Calculated properties

Measurements on CaSiO3 (wollastonite, P-1) find a refractive index of 1.632 (at 589 nm, single listed value). With HSE06+BSE, we obtain for cubic CaSiO$_{3}$ perovskite a refractive index n at 589 nm with electron-hole interaction of 1.996.